DFT results

tetragonal Al1 Au1 Pd2 (P4/nmm) by r2SCAN meta-GGA → ΔHf -0.62 eV/atom
CaInVF6 (P312) by r2SCAN+U → ΔHf -3.18 eV/atom
HfGa2 (Imma) by r2SCAN meta-GGA → ΔHf -0.49 eV/atom
orthorhombic Ga1 Mo1 Ta2 Zn1 (Cmmm) by r2SCAN+rVV10 → ΔHf -0.13 eV/atom
rhombohedral Ag1 As1 Lu2 Te2 (R-3m) by r2SCAN+rVV10 → ΔHf -1.21 eV/atom
CsSe3S3 (C2/c) by r2SCAN+rVV10 → ΔHf -0.35 eV/atom
Hf2AlN (R-3m) by MS-B86bl → ΔHf -0.99 eV/atom
monoclinic Ge1 Rh4 Zn5 (C2/m) by r2SCAN meta-GGA → ΔHf -0.43 eV/atom
cubic CmPdBi (F-43m) by r2SCAN+rVV10 → ΔHf -0.93 eV/atom
orthorhombic Al3 As1 Sb2 (Imm2) by WC (remark: doubtful: it includes the strain energy of another functional's geometry) → ΔHf -0.23 eV/atom
monoclinic As5 La3 Mo1 (P2_1/c) by r2SCAN+rVV10 → ΔHf -1.21 eV/atom
monoclinic C2 Nb1 Zr2 (C2/m) by r2SCAN meta-GGA → ΔHf -0.75 eV/atom
monoclinic Ca2 Mo1 O6 Ti1 (P2_1/c) by r2SCAN+U → ΔHf -3.04 eV/atom
pyrite-type SiN2 by r2SCAN meta-GGA → ΔHf -0.63 eV/atom
monoclinic Al3 Co1 Cu2 Li1 Nb1 Sc1 (Pm) by r2SCAN meta-GGA → ΔHf -0.24 eV/atom
CsRbPaO4 (I4mm) by r2SCAN meta-GGA → ΔHf -2.66 eV/atom
trigonal Cd1 Ir2 O6 (P-31m) by r2SCAN meta-GGA → ΔHf -0.89 eV/atom
orthorhombic Al1 Cs1 F6 V1 (Imma) by r2SCAN+U → ΔHf -3.48 eV/atom
G-praseodymium disilicate by HSE06 hybrid DFT → ΔHf -3.29 eV/atom
InVO4 (Cmcm) by r2SCAN meta-GGA → ΔHf -2.29 eV/atom
monoclinic Mn1 O6 Ta3 (C2/m) by r2SCAN meta-GGA → ΔHf -2.58 eV/atom
monoclinic Cr1 F2 Fe1 Se2 (Pm) by r2SCAN-L (remark: doubtful: it includes the strain energy of another functional's geometry) → ΔHf -1.24 eV/atom
rhombohedral ordered In0.2Al0.8As0.2Sb0.8 (R3m) by DFT (PBEsol) → ΔHf -0.15 eV/atom
orthorhombic Li2 Pb2 Pd1 (Fddd) by r2SCAN meta-GGA → ΔHf -0.39 eV/atom
trigonal Ag1 Hf3 S16 Ti8 (P-3m1) by r2SCAN meta-GGA → ΔHf -1.51 eV/atom
triclinic ordered Mg0.25Zn0.75GeAs2 (P1) by rev-vdW-DF2 (remark: doubtful: it includes the strain energy of another functional's geometry) → ΔHf -0.15 eV/atom
Cd4P2I3 (Pbca) by revPBE → ΔHf -0.35 eV/atom
tetragonal Pd1 Ta2 Ti1 (P4mm) by r2SCAN meta-GGA → ΔHf -0.21 eV/atom
orthorhombic B1 Co1 Pt1 (Fdd2) by r2SCAN meta-GGA → ΔHf -0.14 eV/atom
Sc3AsS3 (P21/m) by PET-MAD-S 1.6 (machine-learned potential) → ΔHf -1.98 eV/atom
RbMgAlH6 (Imma) by r2SCAN meta-GGA → ΔHf -0.28 eV/atom
orthorhombic Cu4 Ge4 Sm3 (Immm) by r2SCAN meta-GGA → ΔHf -0.68 eV/atom